Calculations on Sr3Mn2Cu2Sb4 (space group P-3m1) with r2SCAN with spin–orbit coupling yield a magnetic anisotropy constant of -0.36 MJ/m³ and a magnetic anisotropy energy of -0.33 meV per magnetic atom.